Simulation summary

CuS2ScSeSn (100) surface [Cmcm, orthorhombic], top layer CuS2ScSeSn, then CuS2ScSeSn, from the bulk band edges by DFT (r2SCAN) -> surface ionization energy 4.97 eV
Co2O11Se2V2 (102) surface [P2_1/m, monoclinic], top layer O, then O, 3 O, O4Se, Co2V2O2 and Se, from the bulk band edges by r²SCAN+U -> surface ionization energy 6.70 eV
CdCu2S2Se2Si (100) surface [C2, monoclinic] by r²SCAN+rVV10 -> surface ionization energy 5.07 eV
Cu3PSSe3 (001) surface [Cm, monoclinic], top layer half a layer of Cu, then 2 Se, from the bulk band edges by hybrid DFT (HSE06) -> surface ionization energy 4.89 eV